Q: What does DFT-PBEsol give for the Ti-Zn-Sn compound TiZn2Sn (#123)?
A: The unit cell volume (4 atoms) is 64.87 Å³.

Q: What does DFT-PBEsol give for NbSiC2 (#160)?
A: The cell volume V (hexagonal axes, Z = 3) is 145.7 Å³.